{"compound": "SnSiO4", "space_group": "I-4", "method": "GGA-PBEsol", "conventional cell volume [Å³]": 214.4, "number of atoms in the cell": 12, "volume per atom [Å³]": 17.87}
{"compound": "Mg2SeS", "space_group": "P4/mmm", "method": "CHGNet 0.3.0 (machine-learned potential)", "unit-cell volume [Å³]": 77.02, "number of formula units Z": 1, "volume per atom [Å³]": 19.26}
{"compound": "C6H6O3", "space_group": "P-1", "method": "r2SCAN+rVV10", "unit cell volume [Å³]": 260.7, "number of formula units Z": 2}
{"compound": "intermetallic MgPd2Ag", "space_group": "Fm-3m", "method": "AM05", "unit cell volume [Å³]": 248.3, "number of atoms in the cell": 16}
{"compound": "TaWV2GeSi", "space_group": "Pm", "method": "r²SCAN", "unit-cell volume (Z = 2) [Å³]": 173.1}
{"compound": "Ag2CuAl4", "space_group": "Imm2", "method": "EAM (force field)", "unit cell volume [Å³]": 225.5, "number of formula units Z": 2}
{"compound": "intermetallic Co2Pt7", "space_group": "P-31m", "method": "GGA-PBEsol", "conventional cell volume [Å³]": 127.9, "number of formula units Z": 1, "volume per atom [Å³]": 14.21}
{"compound": "K2CoF2Br2", "space_group": "C2/m", "method": "GGA-PBEsol", "unit cell volume (Z = 2) [Å³]": 307.4}
{"compound": "Ge5S4Se", "space_group": "I4/mmm", "method": "SevenNet-0 (machine-learned potential)", "remark": "doubtful: it relaxed to a cell whose proportions differ from the given one's by over 8%", "unit cell volume [Å³]": 457.8, "number of formula units Z": 2, "volume per atom [Å³]": 22.89}
{"compound": "InGaScP3", "space_group": "P63mc", "method": "GGA-PBEsol", "cell volume V [Å³]": 284.5, "number of formula units Z": 2}
{"compound": "BeCd3O4 (beryllium cadmium oxide)", "space_group": "I-42m", "method": "MACE-MPA-0 (machine-learned potential)", "unit cell volume [Å³]": 218.4, "number of atoms in the cell": 16, "volume per atom [Å³]": 13.65}
{"compound": "intermetallic ZnAg2Sn", "space_group": "Fm-3m", "method": "GGA-PBEsol", "cell volume V (Z = 4) [Å³]": 291.3}